DFT results

YMg4 (I4/m); r2SCAN (remark: metallic, and in good metals electrons carry most of the heat); bulk-to-shear modulus ratio: 2.37; longitudinal wave velocity: 5.00 km/s; sound velocity vT (shear mode): 2.60 km/s; Debye velocity: 2.91 km/s; TD: 297 K; κL,min: 0.67 W/(m·K)
InSbSe3 (Pnma); r²SCAN+rVV10; bulk-to-shear modulus ratio: 2.11; longitudinal wave velocity: 2.91 km/s; sound velocity vT (shear mode): 1.57 km/s; Debye velocity: 1.75 km/s; TD: 174 K; κL,min: 0.37 W/(m·K)
YWC2 (Pnma); r2SCAN (remark: metallic, and in good metals electrons carry most of the heat); bulk-to-shear modulus ratio: 1.77; longitudinal wave velocity: 6.31 km/s; sound velocity vT (shear mode): 3.58 km/s; Debye velocity: 3.98 km/s; TD: 504 K; κL,min: 1.4 W/(m·K)
BaAc2ZnO5 (I4/mcm); r2SCAN; bulk-to-shear modulus ratio: 2.02; longitudinal wave velocity: 4.67 km/s; sound velocity vT (shear mode): 2.55 km/s; Debye velocity: 2.84 km/s; TD: 333 K; κL,min: 0.84 W/(m·K)
Sc6Rh2Al (Immm); r2SCAN (remark: metallic, and in good metals electrons carry most of the heat); bulk-to-shear modulus ratio: 2.44; longitudinal wave velocity: 5.36 km/s; sound velocity vT (shear mode): 2.76 km/s; Debye velocity: 3.09 km/s; TD: 335 K; κL,min: 0.80 W/(m·K)
Ca4YPd5 (P4/mmm); r2SCAN (remark: metallic, and in good metals electrons carry most of the heat); bulk-to-shear modulus ratio: 2.35; longitudinal wave velocity: 4.09 km/s; sound velocity vT (shear mode): 2.13 km/s; Debye velocity: 2.39 km/s; TD: 255 K; κL,min: 0.60 W/(m·K)
ScMnRh2 (P4/mmm); r2SCAN (remark: metallic, and in good metals electrons carry most of the heat); bulk-to-shear modulus ratio: 2.13; longitudinal wave velocity: 5.57 km/s; sound velocity vT (shear mode): 2.99 km/s; Debye velocity: 3.34 km/s; TD: 402 K; κL,min: 1.0 W/(m·K)
face-centered cubic Pa; r2SCAN (remark: metallic, and in good metals electrons carry most of the heat); bulk-to-shear modulus ratio: 2.90; longitudinal wave velocity: 3.07 km/s; sound velocity vT (shear mode): 1.49 km/s; Debye velocity: 1.67 km/s; TD: 170 K; κL,min: 0.39 W/(m·K) [measured: Pa (I4/mmm): Debye temperature = 185 K (calorimetric, limit T to 0 K)]
Y2NiRuGa4 (Amm2); r2SCAN (remark: metallic, and in good metals electrons carry most of the heat); bulk-to-shear modulus ratio: 2.71; longitudinal wave velocity: 4.52 km/s; sound velocity vT (shear mode): 2.25 km/s; Debye velocity: 2.52 km/s; TD: 288 K; κL,min: 0.74 W/(m·K)
Ca2Ru2BP2 (C2/m); r2SCAN (remark: metallic, and in good metals electrons carry most of the heat); bulk-to-shear modulus ratio: 2.02; longitudinal wave velocity: 5.69 km/s; sound velocity vT (shear mode): 3.11 km/s; Debye velocity: 3.47 km/s; TD: 396 K; κL,min: 0.97 W/(m·K)
Ca2Mn2Si2C (I4/mmm); r²SCAN+rVV10 (remark: metallic, and in good metals electrons carry most of the heat); bulk-to-shear modulus ratio: 1.31; longitudinal wave velocity: 6.42 km/s; sound velocity vT (shear mode): 3.95 km/s; Debye velocity: 4.36 km/s; TD: 502 K; κL,min: 1.2 W/(m·K)
Nb4Ga2C (Fd-3m); r2SCAN (remark: metallic, and in good metals electrons carry most of the heat); bulk-to-shear modulus ratio: 1.85; longitudinal wave velocity: 6.56 km/s; sound velocity vT (shear mode): 3.68 km/s; Debye velocity: 4.09 km/s; TD: 492 K; κL,min: 1.3 W/(m·K)
Sc7Sn3 (Immm); r2SCAN (remark: metallic, and in good metals electrons carry most of the heat); bulk-to-shear modulus ratio: 1.98; longitudinal wave velocity: 5.00 km/s; sound velocity vT (shear mode): 2.75 km/s; Debye velocity: 3.06 km/s; TD: 321 K; κL,min: 0.72 W/(m·K)
Hf6NiTe2 (P-62m); r2SCAN (remark: metallic, and in good metals electrons carry most of the heat); bulk-to-shear modulus ratio: 1.88; longitudinal wave velocity: 4.24 km/s; sound velocity vT (shear mode): 2.36 km/s; Debye velocity: 2.63 km/s; TD: 287 K; κL,min: 0.67 W/(m·K)
SrMnCuGe2 (I-4m2); r2SCAN (remark: metallic, and in good metals electrons carry most of the heat); bulk-to-shear modulus ratio: 1.45; longitudinal wave velocity: 4.81 km/s; sound velocity vT (shear mode): 2.88 km/s; Debye velocity: 3.19 km/s; TD: 353 K; κL,min: 0.81 W/(m·K)
HfTa6Sn6 (P6/mmm); r2SCAN (remark: metallic, and in good metals electrons carry most of the heat); bulk-to-shear modulus ratio: 1.51; longitudinal wave velocity: 4.47 km/s; sound velocity vT (shear mode): 2.65 km/s; Debye velocity: 2.94 km/s; TD: 318 K; κL,min: 0.72 W/(m·K)